Calculated properties

We ran r2SCAN on the monoclinic Ca$_3$La$_2$Si$_4$ (11-1) surface (P2$_1$/c) (top layer a half layer of Ca, then La, from the bulk band edges) and found that its surface EA is 2.27 eV. We ran HSE06 on the rhombohedral Ba$_3$GdInS$_6$ (05-54) surface (R-3c) (top layer S, then S and S, from the bulk band edges) and found that its surface EA is 2.22 eV. When the orthorhombic YBO$_2$Se (110) surface (Cmc2$_1$) (top layer Se, then Y, from the bulk band edges) is calculated with r2SCAN, the surface EA is 2.78 eV. When the (110) surface of SiSe2 (P21/c) (ending in Se over Se and SiSe2, from the bulk band edges) is calculated with r²SCAN+rVV10, the surface EA is 3.75 eV. We ran HISS on the (11-20) rhombohedral AuBa2N surface (#160) (7.9 Å thick film) and found that its surface EA is 1.45 eV. We ran r2SCAN on the monoclinic Ag$_2$Al$_2$SeS$_3$ (001) surface (C2) (top layer S, then Al, from the bulk band edges) and found that its surface EA is 4.07 eV. When the tetragonal La$_2$Mn$_2$O$_3$Se$_2$ (100) surface (I4/mmm) (4.0 Å film) is calculated with WC (remark: not the ground state), the surface EA is 3.69 eV. When the (010) surface of Ba2GeSe4 (P21/m) (ending in Se over Ba2GeSe2, from the bulk band edges) is calculated with r²SCAN+rVV10, the surface EA is 3.77 eV. When the orthorhombic CaV$_2$O$_4$ (001) surface (C222$_1$) (top layer O, then V, from the bulk band edges) is calculated with r²SCAN+U, the surface EA is 2.94 eV. We ran HISS+SOC on the tetragonal Ba$_4$CaF$_{10}$ (100) surface (I4/m) (9.5 Å film) and found that its surface EA is 1.02 eV. We ran HISS on the monoclinic K$_2$Sn$_3$Te$_5$ (010) surface (C2/m) (9.0 Å film) and found that its surface EA is 4.28 eV. We ran HSE12s on the tetragonal Cs$_2$OsCl$_5$Br (100) surface (I4mm) (3.6 Å film) and found that its surface EA is 4.36 eV. When the orthorhombic Ca$_2$Nb$_2$O$_7$ (110) surface (Cmc2$_1$) (top layer O, then Nb and O, from the bulk band edges) is calculated with r2SCAN, the surface EA is 3.20 eV. When the trigonal KCdZn$_2$(BO$_3$)$_2$F (0001) surface (P-31c) (top layer a half layer of KF, then Zn, from the bulk band edges) is calculated with r2SCAN, the surface EA is 1.95 eV. When the (100) surface of CuInSiS4 (I-4) (ending in half a plane of S over S, from the bulk band edges) is calculated with r2SCAN, the surface EA is 4.62 eV. When the orthorhombic Sr$_2$SnO$_4$ (010) surface (Cmce) (top layer O, then Sr, from the bulk band edges) is calculated with HSE06, the surface EA is 0.64 eV. When the (10-10) surface of AgAsSeO6 (P312) (ending in AgO2 over As, from the bulk band edges) is calculated with r2SCAN, the surface EA is 6.75 eV. We ran HSE06 on the orthorhombic BaMg$_2$Ti$_2$O$_7$ (010) surface (Imm2) (top layer TiO$_2$, then O, from the bulk band edges) and found that its surface EA is 2.68 eV. We ran r²SCAN+rVV10 on the (20-1) surface of Ag2RuO2F4 (C2/m) (ending in 2 F over Ag, from the bulk band edges) and found that its surface EA is 6.55 eV. When the orthorhombic Ba$_3$Al$_2$As$_4$ (011) surface (Pnma) (top layer Ba, then As, from the bulk band edges) is calculated with r²SCAN+rVV10, the surface EA is 1.52 eV. We ran HSE06 on the trigonal MgBe$_2$N$_2$ (10-12) surface (P-3m1) (top layer N, then Be, from the bulk band edges) and found that its surface EA is 0.13 eV. We ran PBEsol on the monoclinic Ga$_2$SSe$_2$ (010) surface (Cm) (5.6 Å film) and found that its surface EA is 4.02 eV. We ran r²SCAN+rVV10 on the trigonal SrMg$_2$As$_2$ (10-12) surface (P-3m1) (top layer a half layer of Sr, then Mg, from the bulk band edges) and found that its surface EA is 1.82 eV. We ran r2SCAN on the α-NbO$_2$ (100) surface (I4$_1$/a) (top layer O, then O and Nb, from the bulk band edges) and found that its surface EA is 3.73 eV.